DFT results

Cd₂HgZnTe₄ [No. 6] by MACE-MPA-0 (machine-learned potential) => unit-cell volume 279.5 Å³, number of formula units Z 1, volume per atom 34.94 Å³
BaPbSe₃ [No. 12] by AM05 => unit cell volume (Z = 4) 669.6 Å³
AgNb₃VS₈ [No. 160] by r2SCAN+rVV10 => volume of the conventional unit cell (hexagonal axes) 724.2 Å³, number of atoms in the cell 39
MgZrGe [I4/mmm] by PBE => cell volume V 231.0 Å³, number of formula units Z 4
Sr₃WCr₂MnCu₂ [No. 164] by r2SCAN => unit-cell volume (Z = 4) 934.6 Å³, volume per atom 25.96 Å³
LuCrO₄ [No. 98] by r2SCAN+U => volume of the conventional unit cell 302.6 Å³, number of formula units Z 4
TiPb2O6 [P-31m] by WC => unit cell volume 113.5 Å³, number of formula units Z 1, volume per atom 12.61 Å³
Ag2GeS2Te [Cmc21] by PBEsol => unit-cell volume 583.1 Å³, number of atoms in the cell 24
CaGeSi [No. 160] by r2SCAN => unit cell volume (hexagonal axes) 208.0 Å³, number of formula units Z 3
double perovskite Ba₂TmOsO₆ by r2SCAN => conventional cell volume 573.2 Å³, number of formula units Z 4
Mn₇Co [No. 139] by SevenNet-0 (machine-learned potential) => volume of the conventional unit cell 172.7 Å³, number of formula units Z 2
Nb₈Rh [No. 139] by r2SCAN => volume of the conventional unit cell 313.9 Å³, number of atoms in the cell 18, volume per atom 17.44 Å³
K₂AuCl₃ [No. 164] by PBEsol => unit cell volume 156.6 Å³, number of atoms in the cell 6
MgSb₂ [No. 64] by PBEsol => volume of the unit cell 1000 Å³, number of formula units Z 12
Rh₃Co₂Al₅ [No. 12] by PBE => unit cell volume (20 atoms) 256.4 Å³
Ag₂SiSe₃ [No. 36] by r2SCAN+rVV10 => unit cell volume (24 atoms) 579.8 Å³
NaAlTe₂ [No. 122] by r2SCAN => volume of the unit cell 541.6 Å³, number of atoms in the cell 16
BaLa₅Al₂O₂ [No. 123] by r2SCAN+rVV10 => unit cell volume (Z = 1) 261.9 Å³
ZnInGaS₄ [No. 82] by r2SCAN+D4 => conventional cell volume 309.3 Å³, number of atoms in the cell 14
InGa₂N₃ [No. 156] by PET-OMat-S (machine-learned potential) => unit cell volume (12 atoms) 158.1 Å³, volume per atom 13.17 Å³
antimony sulfide bromide [No. 12] by rVV10 => volume of the unit cell (12 atoms) 333.4 Å³, volume per atom 27.79 Å³
Bi₄PO₄I [No. 12] by r2SCAN => unit cell volume (Z = 2) 402.3 Å³
Ti₄NbN₅ [No. 166] by PBE => volume of the conventional unit cell (hexagonal axes) 294.7 Å³, number of formula units Z 3
CuBe₄CoO₆ [No. 160] by r2SCAN+U => volume of the unit cell (hexagonal axes) 281.2 Å³, number of formula units Z 3, volume per atom 7.810 Å³